Simulation summary

* SrAg2Au2 in I4/mmm: DFT-PBEsol bulk modulus B0 78 GPa
* AgV3O8 in P2_1/m: DFT-r2SCAN energy above the hull (EAH) 0.0 meV per atom, cohesive energy of the solid 5.53 eV atom⁻¹, mass per unit volume 4.32 g/cm3
* Al5C3N in P6_3/mmc, C antisite on the N site (C(N)): r²SCAN with HSE06 band edges (remark: further charges may be stable) unpaired-electron count n_unp at a net charge of 0 1, unpaired-electron count n_unp at a net charge of -1 0.00
* Rh2ZnGa in P4/mmm: DFT-r2SCAN resistivity–mean free path product along the worst axis 12.4 ×10⁻¹⁶ Ω m²
* BaPtBiAs in Cmcm: r²SCAN+rVV10 shortest Pt–As distance 2.56 angstrom, shortest Pt–Bi distance 2.83 angstrom, shortest Ba–Pt distance 3.39 angstrom
* BaSi on amorphous HfO2: DFT-r2SCAN (remark: a learned potential made the glass; this method failed a lab check: effective work function on HfO₂) effective work function (EWF) 3.33 eV
* La4PdPt in P4/mcc: DFT-r2SCAN bulk modulus B0 51 GPa
* Sc3In3ZrSe8 in R-3m, In antisite on the Sc site (In(Sc)): r²SCAN+rVV10 with HSE06 band edges unpaired-electron count n_unp at a net charge of 0 0.00, unpaired-electron count n_unp at a net charge of -1 1
* Sr2CaPt4Ga3 in C222, Ni substituting for Pt (site 3 of 3), 1 in 12: HSE03 density of states within about 0.4 eV of the Fermi energy 0.406 states/eV per atom
* LaCrB4 in Pbam: DFT-r2SCAN elastic constant C44 191 GPa, elastic constant C55 190 GPa, elastic constant C66 130 GPa
* hexagonal Li3P(10-10) covered by 3C-Ag(111): r²SCAN+rVV10 (remark: this method failed a lab check: work of separation) ideal work of separation 0.763 J m⁻²
* TlCoCl3 (thallium cobalt trichloride) in P6_3/mmc: r²SCAN+U energy above the hull (EAH) 14 meV per atom, mass per unit volume 4.96 g/cm3, DFT+SOC formation energy -1.072 eV atom⁻¹